Computed values

MoMnAs [P4_2/mmc] was studied in r²SCAN, where its theoretical density equals 8.329 g/cm^3 and its mean NN distance equals 2.448 angstrom. Within r²SCAN, Fe12Mn3Ni [Pm-3m] is found to have a theoretical density of 7.556 g/cm^3, a mean NN distance of 2.486 angstrom, a lattice parameter a of 5.813 angstrom and an average of the 8 shortest interatomic distances from the Mn site of 2.539 angstrom. Y4BiTiTe4 [I4/m] was studied in r²SCAN, where its theoretical density equals 6.43 g/cm^3, its energy relative to the most stable decomposition products equals 145 meV/atom, its cohesion energy equals 4.51 eV per atom and its density of states at the Fermi level equals 0.65 per eV per atom. Dy2Cu2Ge3 [Cmcm] was studied in r²SCAN, where its theoretical density equals 8.83 g/cm^3, its energy relative to the most stable decomposition products equals 8 meV/atom and its density of states at the Fermi level equals 0.21 per eV per atom. Within r²SCAN, Mg5CrSe6 [C2/m] is found to have a theoretical density of 4.41 g/cm^3. Within r²SCAN, LaBiV2O8 [I-4] is found to have a theoretical density of 6.11 g/cm^3, an energy relative to the most stable decomposition products of 12 meV/atom and a cohesion energy of 5.88 eV per atom. Within r²SCAN+rVV10, As32Ge30Te38 glass (remark: a learned potential made the glass) is found to have a mass per unit volume of 5.27 g/cm^3. Within r²SCAN, Fe9Co2 [C2/m] is found to have a theoretical density of 8.11 g/cm^3, an energy relative to the most stable decomposition products of 19 meV/atom, a cohesion energy of 4.76 eV per atom and a density of states at the Fermi level of 0.49 per eV per atom.